Computed values

Within DFT-r2SCAN, PaGe$_{2}$Si (P4/mmm) is found to have a unit cell volume (4 atoms) of 74.48 Å³.